DFT results

Q: What does DFT (r2SCAN) give for Ba3Ag4Zn2 in C2/m, no. 12?
A: The elastic constant (C11) is 47.4 GPa, the elastic constant (C12) is 30.6 GPa, the elastic constant (C13) is 25.1 GPa, the elastic constant (C22) is 58.6 GPa, the elastic constant (C23) is 31.5 GPa and the elastic constant (C33) is 50.1 GPa.

Task: estimate the DFT (r2SCAN) result for Y2Ru5Al9 in I4/mmm.
Answer: elastic constant (C11) 261 GPa, elastic constant (C12) 97.9 GPa, elastic constant (C13) 89.3 GPa, elastic constant (C33) 265 GPa, elastic constant (C44) 109 GPa and elastic constant (C66) 104 GPa

Q: What does DFT (r2SCAN) give for CsSb2F7 in C2/c, no. 15?
A: The elastic constant (C11) is 38.0 GPa, the elastic constant (C12) is 11.3 GPa, the elastic constant (C13) is 15.6 GPa, the elastic constant (C22) is 11.5 GPa, the elastic constant (C23) is 12.7 GPa and the elastic constant (C33) is 33.4 GPa.

Q: What does r²SCAN+rVV10 give for CaPdBi2 in Cmcm, no. 63?
A: The elastic constant (C44) is 4.8 GPa, the elastic constant (C55) is 16.4 GPa and the elastic constant (C66) is 23.0 GPa.

Task: estimate the DFT (r2SCAN) result for CaPdPb in Pnma, no. 62.
Answer: elastic constant (C11) 79.2 GPa, elastic constant (C12) 37.3 GPa, elastic constant (C13) 50.4 GPa, elastic constant (C22) 108 GPa, elastic constant (C23) 70.1 GPa and elastic constant (C33) 102 GPa

Q: What does DFT (r2SCAN) give for Ag2F3 in C2/c, no. 15?
A: The elastic constant (C46) is -1.8 GPa.

Task: estimate the DFT (r2SCAN) result for Ti5In2Sb in I4/mmm, no. 139.
Answer: elastic constant (C11) 170 GPa, elastic constant (C12) 103 GPa, elastic constant (C13) 82.4 GPa, elastic constant (C33) 177 GPa, elastic constant (C44) 93.7 GPa and elastic constant (C66) 91.4 GPa

Task: estimate the DFT (r2SCAN) result for Ti3NiPt2GaAl2 in Amm2.
Answer: elastic constant (C11) 179 GPa, elastic constant (C12) 145 GPa, elastic constant (C13) 143 GPa, elastic constant (C22) 277 GPa, elastic constant (C23) 112 GPa and elastic constant (C33) 278 GPa